First-principles data

Ca3Au4Sb2 (#12) was studied in DFT (r2SCAN), where its energy above hull equals 23 meV/atom, its cohesive energy equals 3.63 eV/atom, its states at Fermi level equals 0.23 per eV per atom, its unenhanced Sommerfeld coefficient equals 4.86 mJ/(mol K²), its density equals 8.69 g/cm³ and its formation energy with spin-orbit coupling equals -0.851 eV/atom.
AgHg2InS4 (#8) was studied in r2SCAN+rVV10, where its energy above hull equals 42 meV/atom, its cohesive energy equals 2.81 eV/atom, its states at Fermi level equals 0.003 per eV per atom, its unenhanced Sommerfeld coefficient equals 0.064 mJ/(mol K²), its density equals 6.27 g/cm³ and its formation energy with spin-orbit coupling equals -0.361 eV/atom.
Mn2PdAu5 (Pbam) was studied in DFT (r2SCAN), where its energy above hull equals 25 meV/atom, its cohesive energy equals 3.72 eV/atom, its states at Fermi level equals 0.42 per eV per atom, its unenhanced Sommerfeld coefficient equals 7.84 mJ/(mol K²), its density equals 14.99 g/cm³ and its formation energy with spin-orbit coupling equals -0.279 eV/atom.
Zr4GaC2Bi (#187) was studied in DFT (r2SCAN), where its energy above hull equals 38 meV/atom, its cohesive energy equals 6.17 eV/atom, its states at Fermi level equals 0.29 per eV per atom, its unenhanced Sommerfeld coefficient equals 5.44 mJ/(mol K²), its density equals 7.75 g/cm³ and its formation energy with spin-orbit coupling equals -0.777 eV/atom.
Within DFT (r2SCAN), Sc12Co6Te (Im-3) is found to have an energy above hull of 53 meV/atom, a cohesive energy of 4.44 eV/atom, a states at Fermi level of 0.58 per eV per atom, an unenhanced Sommerfeld coefficient of 25.8 mJ/(mol K²), a density of 4.65 g/cm³ and a formation energy with spin-orbit coupling of -0.281 eV/atom.
Within DFT (r2SCAN), Hf3Pd4Ge2Si2 (#71) is found to have an energy above hull of 53 meV/atom, a cohesive energy of 5.57 eV/atom, a states at Fermi level of 0.19 per eV per atom, an unenhanced Sommerfeld coefficient of 4.8 mJ/(mol K²), a density of 10.79 g/cm³ and a formation energy with spin-orbit coupling of -0.790 eV/atom.
Within DFT (r2SCAN), Ba4In5 (#194) is found to have an energy above hull of 41 meV/atom, a cohesive energy of 2.80 eV/atom, a states at Fermi level of 0.39 per eV per atom, an unenhanced Sommerfeld coefficient of 8.19 mJ/(mol K²) and a density of 5.63 g/cm³.
Within DFT (r2SCAN), Sr4AgSn3 (Pmm2) is found to have an energy above hull of 62 meV/atom, a cohesive energy of 3.12 eV/atom, a states at Fermi level of 0.40 per eV per atom, an unenhanced Sommerfeld coefficient of 7.60 mJ/(mol K²), a density of 4.89 g/cm³ and a formation energy with spin-orbit coupling of -0.638 eV/atom.